According to r2SCAN+rVV10, Ho(0001) on a hexagonal GaN(0001)B substrate, coincidence cell 3 has a shortest distance across of 2.19 Å.
At the r2SCAN+rVV10 level, Nb4N5(001) on a HgCdTe2(100) [zincblende (110)] substrate shows a shortest distance across of 2.77 Å and an interface dipole of -1.48 eV.
According to r2SCAN+rVV10, TaTe4(100) on a Sr3SiO5(101) substrate has a shortest distance across of 2.01 Å and an interface dipole of 1.10 eV.
At the r2SCAN+rVV10 level, Fm-3m NiSi2(110) on P63/mmc MoTe2(0001) shows a shortest distance across of 3.19 Å and an interface dipole of 0.189 eV.
At the r2SCAN+rVV10 level, Au(111) on a K2Pt(111) substrate shows a shortest distance across of 2.69 Å and an interface dipole of 3.21 eV.
According to r2SCAN+rVV10, MgAl2O4(100) on a RbF(100) substrate has a shortest distance across of 1.77 Å.
At the r2SCAN+rVV10 level, P63/mmc La(0001) on I-42d ZnGeAs2(101) shows a shortest distance across of 2.82 Å and an interface dipole of -1.20 eV.
At the r2SCAN+rVV10 level, Fm-3m Co2FeAl(110) on Pnma SrZrO3(001), fit 2 shows a shortest distance across of 1.94 Å and an interface dipole of 1.91 eV.